First-principles data

ZnSnO3 (R32), started as R32 by GGA-PBEsol → harmonic mean of the directional hole effective masses 1.656 m0, G_Hill 56.37 GPa, VRH Young's modulus 152.3 GPa, second-order elastic constant C11 273.2 GPa, second-order elastic constant C12 153.9 GPa
ordered Ba₀.₅Ca₀.₅ZrO₃ (I4̄2m, No. 121) by GGA-PBEsol → harmonic mean of the directional hole effective masses 1.276 m0
zinc-blende SZn by r²SCAN → harmonic mean of the directional hole effective masses 0.399 m0; vs measured: hole mass = 0.59 m_e (zincblende, 300 K)
AlO₃Y (P3m1, No. 156) by GGA-PBEsol → harmonic mean of the directional hole effective masses 1.279 m0, G_Hill 34.16 GPa, VRH Young's modulus 92.15 GPa, second-order elastic constant C11 267.2 GPa, second-order elastic constant C12 134.1 GPa
ordered In₀.₅Al₀.₅N (R3m, No. 160), +1.6% biaxial strain parallel to (0001) by WC → harmonic mean of the directional hole effective masses 0.319 m0
Na3Y2LuS6 (C2/m) by GGA-PBEsol → harmonic mean of the directional hole effective masses 0.521 m0, G_Hill 32.71 GPa, VRH Young's modulus 80.47 GPa, largest normal-mode wavenumber at the simulation cell's Brillouin-zone center 276.6 cm-1, excess enthalpy over a mechanical mixture of R3̄m NaYS₂ and R3̄m NaLuS₂ 0.805 meV atom⁻¹, Poisson's ratio (Voigt–Reuss–Hill average) 0.230
wurtzite MgSe (P6₃mc, No. 186) by GLLB-SC → harmonic mean of the directional hole effective masses 0.614 m0
Na2HgO2 (I4/mmm), -4.5% biaxial strain in the (001) plane, other dimensions held by PBE+D3(BJ) (remark: doubtful) → harmonic mean of the directional hole effective masses 1.788 m0
GeHfO₈TiZr (I4̄, No. 82) by r²SCAN → harmonic mean of the directional hole effective masses 2.041 m0
F₃INa₄ (Pm3̄m, No. 221) by LDA → harmonic mean of the directional hole effective masses 1.218 m0, G_Hill 17.54 GPa, VRH Young's modulus 44.63 GPa, largest normal-mode wavenumber at the simulation cell's Brillouin-zone center 387.1 cm-1, Poisson's ratio (Voigt–Reuss–Hill average) 0.272, longitudinal sound velocity v_l (polycrystalline) 4.249 km s⁻¹
AlSb (F4̄3m, No. 216) by GGA-PBE → harmonic mean of the directional hole effective masses 0.165 m0; vs measured: hole mass = 0.4 m_e (zincblende, 300 K)
GeLi₂S₄Sr (I4̄2m, No. 121), -0.8% biaxial strain parallel to (001) by PBE+D3 → harmonic mean of the directional hole effective masses 0.830 m0, E_strain 0.723 meV atom⁻¹, mean in-plane stress (negative in compression) -0.692 GPa